{"formula": "SnPb2O4", "sg": "P1, No. 1", "xc": "LDA", "unit cell volume [Å³]": 234.9, "number of atoms in the cell": 14}
{"formula": "Cr2RuSb6", "sg": "I4/mcm, No. 140", "xc": "r2SCAN+rVV10", "volume of the unit cell [Å³]": 765.7, "number of atoms in the cell": 36}
{"formula": "tetragonal CaTiO3", "sg": "I4/mcm, No. 140", "xc": "SOGGA11", "unit cell volume (Z = 4) [Å³]": 231.7}
{"formula": "LaLuAl2O6", "sg": "P21/c", "xc": "PBEsol", "unit cell volume [Å³]": 254.3, "number of atoms in the cell": 20, "volume per atom [Å³]": 12.72}
{"formula": "Zn3VO5", "sg": "P21, No. 4", "xc": "r2SCAN+U", "unit-cell volume [Å³]": 601.6, "number of formula units Z": 6}
{"formula": "TaRu3", "sg": "P63/mmc, No. 194", "xc": "PET-OMat-S (machine-learned potential)", "cell volume (Z = 2) [Å³]": 118.5}
{"formula": "ThOSe", "sg": "P4/nmm, No. 129", "xc": "HSE06+D3", "unit-cell volume (Z = 2) [Å³]": 110.0}
{"formula": "PtCu2Al2", "sg": "P3m1, No. 156", "xc": "HSE06", "unit cell volume (5 atoms) [Å³]": 74.58}
{"formula": "palmierite-type Ba3Nb2O8", "xc": "PET-OMAD-S (machine-learned potential)", "unit-cell volume (hexagonal axes) [Å³]": 666.3, "number of atoms in the cell": 39}
{"formula": "C2H5F6N2Bi", "sg": "P21/c, No. 14", "xc": "LDA", "unit cell volume (64 atoms) [Å³]": 654.3}
{"formula": "Tl4Br3Cl", "sg": "Pm-3m, No. 221", "xc": "MACE-MPA-0 (machine-learned potential)", "unit cell volume [Å³]": 303.1, "number of atoms in the cell": 8, "volume per atom [Å³]": 37.89}
{"formula": "SnPb4Se5", "sg": "R-3m, No. 166", "xc": "PBEsol", "conventional cell volume (hexagonal axes) [Å³]": 838.7, "number of atoms in the cell": 30}